formula; symmetry; lab value; theory; result
pseudowollastonite-type BaGeO3; -; -; DFT (r2SCAN); "modulus of elasticity in shear 30 GPa; E 78 GPa"
orthorhombic La2RuCu; Amm2, no. 38; -; DFT (r2SCAN); "modulus of elasticity in shear 12.2 GPa; E 34.2 GPa; Poisson's ratio ν 0.40; density 7.72 g/cm³; bulk modulus (K) 54.6 GPa; universal anisotropy factor A_U 2.4"
rhombohedral LaAuO2; R-3m, no. 166; -; DFT (r2SCAN); "modulus of elasticity in shear 19.6 GPa; E 55.3 GPa; Poisson's ratio ν 0.41; density 7.88 g/cm³; bulk modulus (K) 104 GPa; universal anisotropy factor A_U 10"
AgAl7; R-3m; -; DFT (r2SCAN); "modulus of elasticity in shear 42.2 GPa; E 111 GPa; Poisson's ratio ν 0.31; density 3.83 g/cm³; bulk modulus (K) 96.3 GPa; universal anisotropy factor A_U 0.01"
tetragonal ZrNbC2; P4/mmm, no. 123; Zr0.5Nb0.5C (alloy, Fm-3m): Young's modulus = 451 GPa (before irradiation); DFT (r2SCAN); "modulus of elasticity in shear 197 GPa; E 475 GPa; Poisson's ratio ν 0.21; density 7.15 g/cm³; bulk modulus (K) 270 GPa; universal anisotropy factor A_U 0.07"
L10 FeNi; P4/mmm; -; DFT (r2SCAN); "modulus of elasticity in shear 83 GPa; E 219 GPa"
tetragonal Sc4Co3Ru; P4/mmm, no. 123; -; DFT (r2SCAN); "modulus of elasticity in shear 65.9 GPa; E 164 GPa; Poisson's ratio ν 0.24; density 6.03 g/cm³; bulk modulus (K) 106 GPa; universal anisotropy factor A_U 0.19"
rhombohedral AcH3F6; R3m, no. 160; -; DFT (r2SCAN); "modulus of elasticity in shear 9.5 GPa; E 27.0 GPa; Poisson's ratio ν 0.42; density 4.11 g/cm³; bulk modulus (K) 53.8 GPa; universal anisotropy factor A_U 23"
Gd2Pd2Pb; P4/mbm; -; DFT (r2SCAN); "modulus of elasticity in shear 32.4 GPa; E 86.6 GPa; Poisson's ratio ν 0.34; density 10.7 g/cm³; bulk modulus (K) 87.6 GPa; universal anisotropy factor A_U 0.08"
triclinic Na2(H2O2)(PF6)2; P-1, no. 2; -; r2SCAN+rVV10; "modulus of elasticity in shear 10 GPa; E 25 GPa"
orthorhombic Ca2Ta2O7; Cmcm, no. 63; -; DFT (r2SCAN); "modulus of elasticity in shear 75.3 GPa; E 193 GPa; Poisson's ratio ν 0.29; density 6.26 g/cm³; bulk modulus (K) 147 GPa; universal anisotropy factor A_U 0.72"
rhombohedral La2Pd6Ge; R-3m, no. 166; -; DFT (r2SCAN); "modulus of elasticity in shear 35.9 GPa; E 98.1 GPa; Poisson's ratio ν 0.37; density 9.58 g/cm³; bulk modulus (K) 121 GPa; universal anisotropy factor A_U 0.14"